First-principles data

Task: estimate the PBE+D3 result for GaIn2N2As (space group P3m1, no. 156) (remark: doubtful: the cell isn't fully relaxed).
Answer: cell volume 218.3 Å³ and number of atoms in the cell 12

Q: What does r²SCAN give for SnSc2Sb (space group Cmcm, no. 63)?
A: The volume of the conventional unit cell is 394.7 Å³ and the number of atoms in the cell is 16.

Task: estimate the HSE06 result for GaNi6Hf (space group P4/mmm, no. 123).
Answer: cell volume V (Z = 1) 94.75 Å³ and volume per atom 11.84 Å³

Q: What does r²SCAN give for SnZnCd2F8 (space group Cmmm, no. 65)?
A: The unit cell volume (Z = 2) is 359.5 Å³ and the volume per atom is 14.98 Å³.

Task: estimate the r²SCAN result for IrNiLa2 (space group Amm2, no. 38).
Answer: unit cell volume (Z = 2) 187.2 Å³ and volume per atom 23.40 Å³

Task: estimate the MACE-MPA-0 (machine-learned potential) result for Ge2CSe6 (space group C222, no. 21) (remark: doubtful: it relaxed to a cell whose proportions differ from the given one's by over 8%).
Answer: volume of the unit cell (Z = 2) 591.8 Å³ and volume per atom 32.88 Å³

Task: estimate the SevenNet-0 (machine-learned potential) result for FeLiP (space group P4/nmm, no. 129).
Answer: unit cell volume (6 atoms) 81.35 Å³

Task: estimate the r2SCAN+rVV10 result for NaLi3Be2Te2S2 (space group Cm).
Answer: conventional cell volume 384.6 Å³ and number of formula units Z 2

Q: What does r2SCAN+rVV10 give for TiBa2S4 (space group Pnma, no. 62)?
A: The unit-cell volume (Z = 4) is 763.0 Å³.

Task: estimate the PBEsol result for ε-dititanium nitride.
Answer: cell volume 72.26 Å³ and number of atoms in the cell 6

Task: estimate the WC result for Cd3Zn3S4Se2 (space group P3m1).
Answer: unit cell volume (Z = 1) 275.2 Å³

Q: What does PBE+D3 give for thenardite-type cadmium orthosilicate?
A: The volume of the conventional unit cell (56 atoms) is 710.6 Å³.

Task: estimate the r²SCAN result for Cu2CeTl2S4 (space group C2/m, no. 12).
Answer: unit cell volume 412.7 Å³ and number of formula units Z 2

Q: What does MACE-MPA-0+D3(BJ) (machine-learned potential) give for Y16Sc3Al5O36 (space group P1)?
A: The unit cell volume (Z = 1) is 847.1 Å³.

Q: What does r²SCAN give for RuNbZrC (space group P-6m2, no. 187)?
A: The cell volume V is 116.9 Å³ and the number of formula units Z is 2.

Q: What does r²SCAN give for GaIn2AlP3As (space group P1, no. 1)?
A: The unit-cell volume is 377.3 Å³, the number of formula units Z is 2 and the volume per atom is 23.58 Å³.